According to r2SCAN+rVV10, orthorhombic LaSI (No. 61) has a unit cell volume of 762.5 Å³, a number of formula units Z of 8 and a volume per atom of 31.77 Å³. At the DFT (PBEsol) level, tetragonal Hf$_{2}$N (No. 136) shows a cell volume V of 90.06 Å³, a number of atoms in the cell of 6 and a volume per atom of 15.01 Å³. At the PBE+D3(BJ) level, Ga4Te2SeS (P3m1) shows a volume of the conventional unit cell of 212.5 Å³ and a number of atoms in the cell of 8. At the MACE-MPA-0 (machine-learned potential) level, tetragonal Mo$_{2}$VNb (No. 123) shows a unit cell volume (Z = 1) of 63.36 Å³. At the AM05 level, MoMnNi2 (I4/mmm) shows a cell volume (Z = 2) of 92.71 Å³ and a volume per atom of 11.59 Å³. At the MACE-MPA-0 (machine-learned potential) level, CrV2NbN4 (R3m) shows a unit cell volume (hexagonal axes) of 219.2 Å³ and a number of atoms in the cell of 24. At the DFT (PBEsol) level, L12 Ni3Ge (Pm-3m) shows a volume of the conventional unit cell (Z = 1) of 43.83 Å³ and a volume per atom of 10.96 Å³. According to HSE06+D3, orthorhombic GeAsSe (No. 52) has a conventional cell volume (24 atoms) of 576.7 Å³ and a volume per atom of 24.03 Å³. At the DFT (PBEsol) level, cubic ReRb$_{3}$H$_{6}$ (No. 225) shows a unit cell volume of 678.8 Å³ and a number of formula units Z of 4. According to r2SCAN meta-GGA, monoclinic Al$_{3}$ScN$_{4}$ (No. 8) has a unit-cell volume of 181.3 Å³ and a number of formula units Z of 2. At the PBE0 level, tetragonal BaO$_{2}$ (No. 139) shows a unit-cell volume of 99.18 Å³ and a number of atoms in the cell of 6. At the DFT-LDA level, trigonal MoBr$_{6}$ (No. 162) shows a unit cell volume (Z = 1) of 180.7 Å³. At the vdW-DF3-opt2 level, ilmenite-type TiMgO$_{3}$ shows a volume of the conventional unit cell (hexagonal axes) of 308.7 Å³ and a number of formula units Z of 6. According to r2SCAN+rVV10, triclinic C$_{18}$H$_{15}$Cl$_{3}$CoN$_{2}$ (No. 2) has a cell volume of 823.7 Å³, a number of atoms in the cell of 78 and a volume per atom of 10.56 Å³. At the DFT (PBEsol) level, Sr2NbZrO6 (P4/mmm) shows a unit cell volume (10 atoms) of 134.7 Å³. According to DFT (PBEsol), orthorhombic Ca$_{2}$K$_{2}$I$_{5}$Br (No. 38) has a unit cell volume of 750.6 Å³ and a number of formula units Z of 2.